HSE06 gives Nb2ScHf (Cmm2) a calculated band gap of 0.00 eV.
r2SCAN predicts that Am3AlS6 (Cmc21) has a magnetic moment of 1.80 μB/atom.
r2SCAN predicts that AgAu (P4/nmm) has a resistivity at 300 K of 2.9 μΩ cm.
r²SCAN shifted to the HSE06 gap gives Pu3YLi4S8 (R-3m) a refractive index at 589 nm (across c) of 3.02 and a refractive index at 589 nm (along c) of 2.48.